| Crystal | Symmetry | Case | Functional | Remark | Result | experiment |
|---|---|---|---|---|---|---|
| calcium zinc antimonide (Ca2ZnSb) | Amm2 | - | r2SCAN+rVV10 | - | absolute value of eQV_zz/h at the antimony nucleus 130 MHz; highest Sb NQR frequency 38.8 MHz | - |
| CsSbPo2 | P21/c | point defect Sn_Sb | r2SCAN+rVV10 with HSE06 band edges | further charges may be stable | (+/-) CTL above the VBM 0.40 eV; (+/-) CTL below the CBM 0.35 eV | - |
| lithium bismuth telluride (Li2BiTe3) | P-1 | - | DFT-HSE06 | - | computed E_g 0.53 eV | - |
| SrPdAl3 intermetallic | Pnma | - | DFT-r2SCAN | - | real dielectric function ε_1(633 nm) -1.6; ε_2 at 633 nm 18 | - |
| Sc4BBr6 | Pbam | - | r2SCAN+rVV10 | - | Sc 3d orbital occupancy per atom 1.7; occupied Sc 3d band center relative to the Fermi level -3.05 eV; B 2p orbital occupancy per atom 2.9; occupied B 2p band center relative to the Fermi level -1.58 eV; Br 4p orbital occupancy per atom 5.4; occupied Br 4p band center relative to the Fermi level -4.86 eV | - |
| rubidium silver chloride (RbAg2Cl3) | Immm | - | r2SCAN+rVV10 shifted to the HSE06 gap | - | threshold energy for direct absorption of 1 per micrometer 4.04 eV; computed offset of the absorption onset above the band gap 1.23 eV; threshold energy for direct absorption of 10 per micrometer 4.94 eV; α_dir(589 nm) 0.00 per μm; ideal solar cell efficiency η (thickness L = 0.5 μm, direct absorption) 0.1 % | - |
| Cs2CuBi intermetallic | Cmcm | - | a learned potential, on slabs that it relaxed and DFT didn't | - | Wulff-averaged surface energy from slabs optimized by a machine learning interatomic potential without DFT relaxation 0.30 J m⁻²; fractional contribution of the dominant facet family to the Wulff surface area, using MLFF-relaxed rather than DFT-relaxed slabs 30 %; flatness of the Wulff polyhedron based on surface slabs relaxed only with a machine-learned force field 1.59; Wulff shape elongation (MLIP-relaxed slabs, no DFT relaxation) 1.32; Wulff particle sphericity Ψ (surface slabs relaxed by a machine-learning force field, not DFT) 0.88 | - |
| zinc selenide | R3m | at T = 300 K | DFT-r2SCAN | - | frequency below which phonons contribute 50% of κ_L 43 cm^-1; frequency below which phonons contribute 90% of κ_L 104 cm^-1 | - |
| C8H12F6N4O6S2Zn | P-1 | - | r2SCAN+rVV10 | - | electron mass 3° off the [01−1] direction 5.8 m0 | - |
| Sn2AgTeS3 (0001) surface | R-3m | terminated by half a plane of Sn over Te, from the bulk band edges | r2SCAN+rVV10 | - | E_vac − E_VBM 4.87 eV | - |
| BaRuAs2O8 | P-3 | - | DFT-r2SCAN | - | energy above the convex hull 58 meV per atom; cohesive energy E_c 4.74 eV per atom; crystal density 5.06 g/cm^3 | - |
| tetragonal bismuth oxychloride | P4/nmm | - | revPBE | it relaxed far from the starting structure | E_form -1.14 eV per atom | formation enthalpy -366.9 kJ/mol (tetragonal, 298 K) |